Simulation summary

Formula, Symmetry, System, Theory, Result
Ga₂Ag₃Ni₃, No. 47, with the lattice vectors of Ni₃Cu₃Ga₂, MACE-MPA-0 (machine-learned potential), modulus of rigidity (Hill average) 84.56 GPa; E_VRH 232.2 GPa; VRH Poisson's ratio 0.373; longitudinal wave speed cL in a polycrystal 6.142 km s⁻¹; polycrystalline transverse sound velocity 2.766 km s⁻¹; Debye temperature from elastic wave velocities 405.6 K
W₂CoLa₂Sr₂O₁₂, No. 166, -, r2SCAN+U, bulk modulus 130 GPa